Simulation summary

1. enargite-type Cu3PS4: r²SCAN entropy of lattice vibrations at 50 K 23.2 J/(mol K), entropy of lattice vibrations at 100 K 72.8 J/(mol K), entropy of lattice vibrations at 200 K 161.6 J/(mol K), entropy of lattice vibrations at 298 K 228.0 J/(mol K), entropy of lattice vibrations at 600 K 358.4 J/(mol K), entropy of lattice vibrations at 1000 K 458.4 J/(mol K)
2. orthorhombic K2Be(C2O4)2 (Pnma): r²SCAN entropy of lattice vibrations at 50 K 30 J/(mol K), entropy of lattice vibrations at 100 K 90 J/(mol K), entropy of lattice vibrations at 200 K 194 J/(mol K), entropy of lattice vibrations at 298 K 274 J/(mol K), entropy of lattice vibrations at 600 K 459 J/(mol K), entropy of lattice vibrations at 1000 K 624 J/(mol K)
3. Ag2Sc2HfS6 (P-31m): r²SCAN entropy of lattice vibrations at 50 K 56 J/(mol K), entropy of lattice vibrations at 100 K 134 J/(mol K), entropy of lattice vibrations at 200 K 270 J/(mol K), entropy of lattice vibrations at 298 K 365 J/(mol K), entropy of lattice vibrations at 600 K 549 J/(mol K), entropy of lattice vibrations at 1000 K 688 J/(mol K)
4. Rb6O2Se (P31m): r2SCAN+rVV10 entropy of lattice vibrations at 50 K 84.6 J/(mol K), entropy of lattice vibrations at 100 K 187.2 J/(mol K), entropy of lattice vibrations at 200 K 321.3 J/(mol K), entropy of lattice vibrations at 298 K 406.8 J/(mol K), entropy of lattice vibrations at 600 K 560.7 J/(mol K), entropy of lattice vibrations at 1000 K 674.1 J/(mol K)
5. CsK2Sc(PO4)2 (P-3m1): r²SCAN entropy of lattice vibrations at 50 K 34 J/(mol K), entropy of lattice vibrations at 100 K 102 J/(mol K), entropy of lattice vibrations at 200 K 223 J/(mol K), entropy of lattice vibrations at 298 K 315 J/(mol K), entropy of lattice vibrations at 600 K 514 J/(mol K), entropy of lattice vibrations at 1000 K 679 J/(mol K)
6. monoclinic gadolinium bismuth oxide GdBiO4 (P21/c): r²SCAN entropy of lattice vibrations at 50 K 11.4 J/(mol K), entropy of lattice vibrations at 100 K 38.4 J/(mol K), entropy of lattice vibrations at 200 K 92.4 J/(mol K), entropy of lattice vibrations at 298 K 136.2 J/(mol K), entropy of lattice vibrations at 600 K 229.2 J/(mol K), entropy of lattice vibrations at 1000 K 302.4 J/(mol K)
7. monoclinic MgSn(PO4)2 (C2/m): r²SCAN entropy of lattice vibrations at 50 K 7 J/(mol K), entropy of lattice vibrations at 100 K 36 J/(mol K), entropy of lattice vibrations at 200 K 108 J/(mol K), entropy of lattice vibrations at 298 K 175 J/(mol K), entropy of lattice vibrations at 600 K 335 J/(mol K), entropy of lattice vibrations at 1000 K 474 J/(mol K)
8. tetragonal titanium tantalum carbide TiTaC2 (P4/mmm): r²SCAN entropy of lattice vibrations at 50 K 3.2 J/(mol K), entropy of lattice vibrations at 100 K 14.8 J/(mol K), entropy of lattice vibrations at 200 K 42.0 J/(mol K), entropy of lattice vibrations at 298 K 66.8 J/(mol K), entropy of lattice vibrations at 600 K 124.4 J/(mol K), entropy of lattice vibrations at 1000 K 172.4 J/(mol K)